Calculations on Be8FePd7 [I4132] with r2SCAN yield a unit-cell volume (Z = 8) of 1400 Å³.

Calculations on MnNbSi [P-62m] with PBEsol yield a unit-cell volume of 120.6 Å³, a number of atoms in the cell of 9 and a volume per atom of 13.39 Å³.